- NbPd14Sb in P4/mmm: r2SCAN reflectance (450 nm) 63 %, reflectance (550 nm) 67 %, reflectance (633 nm) 67 %, reflectance (650 nm) 67 %
- Ca2ZnGa6 in C2/m: r2SCAN reflectance (450 nm) 66 %, reflectance (550 nm) 67 %, reflectance (633 nm) 67 %, reflectance (650 nm) 67 %